First-principles data

1. hexagonal La$_3$TeO$_9$B (space group P6$_3$): r2SCAN phonon entropy S$_{ph}$(50 K) 21 J/(mol K), phonon entropy S$_{ph}$(100 K) 78 J/(mol K), phonon entropy S$_{ph}$(200 K) 192 J/(mol K), phonon entropy S$_{ph}$(298 K) 286 J/(mol K), phonon entropy S$_{ph}$(600 K) 489 J/(mol K), phonon entropy S$_{ph}$(1000 K) 657 J/(mol K)